| crystal | symmetry | method | result |
|---|---|---|---|
| TaTe₂ | R3m | rev-vdW-DF2 | unit cell volume (hexagonal axes, Z = 3) 240.8 Å³; volume per atom 26.76 Å³ |
| quartz (SiO₂) | P3₁21 | DFT-LDA | unit cell volume (9 atoms) 103.3 Å³; volume per atom 11.48 Å³ |
| Be₄NiTi | F4̄3m | r²SCAN | unit cell volume 231.1 Å³; number of atoms in the cell 24 |
| Hf₇CeO₁₆ | P1 | r²SCAN | unit cell volume 275.3 Å³; number of atoms in the cell 24; volume per atom 11.47 Å³ |
| ZnMgY₂Cs₂Se₆ | Amm2 | r²SCAN | unit cell volume (24 atoms) 749.2 Å³ |
| Sn₈In₄Cu₂AuPd | C2/m | r²SCAN | unit cell volume 784.1 Å³; number of formula units Z 2 |
| Be₅HgI₁₂ | P1 | r²SCAN | unit cell volume 725.0 Å³; number of atoms in the cell 18 |
| CaSrSn2O6 | P4/mmm | r²SCAN | unit cell volume 131.7 Å³; number of atoms in the cell 10 |
| MoZrHfO₆ | Cm | r²SCAN | unit cell volume 201.1 Å³; number of atoms in the cell 18; volume per atom 11.17 Å³ |
| Rh₇Mo | P6̄m2 | r²SCAN | unit cell volume (24 atoms) 333.6 Å³ |
| SrRbH₂F | P4/mmm | r²SCAN | unit cell volume 108.5 Å³; number of atoms in the cell 5 |
| CaCu6As2 | P4/mmm | r²SCAN | unit cell volume 137.5 Å³; number of formula units Z 1 |